Calculated properties

Calculations on Ti2NAs (P6_3/mmc) with MS2 yield a cell volume of 101.9 Å³ and a number of atoms in the cell of 8. Calculations on IrCdNaH6 (F-43m) with PET-MAD-S 1.6 (machine-learned potential) yield a unit-cell volume (36 atoms) of 332.0 Å³. With r2SCAN+rVV10, we obtain for SnNiMg (F-43m) a cell volume V of 220.7 Å³ and a number of formula units Z of 4. Calculations on AlGa2InSb4 (C2) with SevenNet-l3i5+D3(BJ) (machine-learned potential) yield a unit cell volume of 478.7 Å³ and a number of formula units Z of 2. With r2SCAN+rVV10, we obtain for N2H6B2F8 (P-1) a conventional cell volume of 151.6 Å³ and a number of formula units Z of 1. Calculations on SnInAu (F-43m) with DFT (r2SCAN) yield a volume of the unit cell (12 atoms) of 291.6 Å³ and a volume per atom of 24.30 Å³. Calculations on Ir2Ru2La2AsP3 (C2) with DFT (r2SCAN) yield a cell volume of 367.7 Å³ and a number of atoms in the cell of 20. Calculations on Pt5Ta (P-62m) with DFT (r2SCAN) yield a volume of the conventional unit cell (6 atoms) of 93.40 Å³. Calculations on AlGaAg2O4 (Pnnm) with DFT (r2SCAN) yield a unit-cell volume of 183.8 Å³, a number of atoms in the cell of 16 and a volume per atom of 11.49 Å³. Calculations on PdMn3 (Pm-3m) with DFT (PBE) yield a unit-cell volume (Z = 1) of 54.24 Å³. Calculations on HfTi3CN3 (P4/mmm) with GFN1-xTB (tight binding) yield a volume of the unit cell (Z = 1) of 77.83 Å³. With hybrid DFT (HSE06), we obtain for Al2Co (I4/mmm) a conventional cell volume (6 atoms) of 74.58 Å³. With DFT (PBEsol), we obtain for Ba2RhVO6 (Fm-3m) a volume of the unit cell (Z = 4) of 485.6 Å³. Calculations on Y2VO8As (I-4m2) with DFT (r2SCAN) yield a unit cell volume of 317.0 Å³ and a number of atoms in the cell of 24. Calculations on Ta2MoZnGa (Pmc21) with DFT (r2SCAN) yield a volume of the conventional unit cell (10 atoms) of 158.2 Å³ and a volume per atom of 15.82 Å³. With HSE12s, we obtain for Ta5Te4 (I4/m) a unit cell volume (18 atoms) of 383.1 Å³. Calculations on Mg4PtCu (I422) with BLYP yield a volume of the conventional unit cell of 226.3 Å³, a number of formula units Z of 2 and a volume per atom of 18.85 Å³. With DFT (PBEsol), we obtain for TiMo3Ga2C2 (P3m1) a unit-cell volume (8 atoms) of 104.0 Å³ and a volume per atom of 13.00 Å³. With r2SCAN+rVV10, we obtain for Pd2Se3 (Pmmn) a cell volume V of 237.2 Å³, a number of atoms in the cell of 10 and a volume per atom of 23.72 Å³. Calculations on GaInN2 (P-4m2) with DFT (PBEsol) yield a unit cell volume (4 atoms) of 53.26 Å³. With rev-vdW-DF2, we obtain for InGeBiS (P3m1) a unit-cell volume (Z = 1) of 117.0 Å³. With DFT (r2SCAN), we obtain for GaZnBa (P4/nmm) a volume of the conventional unit cell of 164.8 Å³ and a number of formula units Z of 2. With DFT (r2SCAN), we obtain for NiMnLaGe2 (I-4m2) a conventional cell volume of 184.0 Å³, a number of atoms in the cell of 10 and a volume per atom of 18.40 Å³. Calculations on ZnMnO2 (P1) with CHGNet 0.3.0 (machine-learned potential) (remark: doubtful) yield a unit cell volume (Z = 2) of 106.0 Å³. With DFT (PBEsol), we obtain for MgZnO2 (R-3m) a volume of the conventional unit cell (hexagonal axes) of 114.3 Å³ and a number of atoms in the cell of 12. Calculations on SnCu2MgTe4 (P-42m) with DFT (r2SCAN) yield a volume of the conventional unit cell (8 atoms) of 239.8 Å³. With r2SCAN+rVV10, we obtain for Sc2TaS5 (P-1) a cell volume of 335.7 Å³ and a number of atoms in the cell of 16. Calculations on CdS (cadmium sulfide) (P6_3/mmc) with PET-OMAD-S (machine-learned potential) yield a unit cell volume of 80.13 Å³ and a number of atoms in the cell of 4. Calculations on Ba2Mg3Ga (R-3m) with DFT-LDA yield a cell volume V (hexagonal axes, 18 atoms) of 510.3 Å³. With DFT (r2SCAN), we obtain for AuV (R-3m) a conventional cell volume (hexagonal axes, 6 atoms) of 92.55 Å³. With PET-OMAD-S+D3(BJ) (machine-learned potential), we obtain for CdLiP (R-3m) a volume of the unit cell (hexagonal axes, Z = 6) of 318.9 Å³. With MACE-MPA-0 (machine-learned potential), we obtain for UAl2 (uranium dialuminide) (Fd-3m) a volume of the unit cell of 457.1 Å³ and a number of atoms in the cell of 24.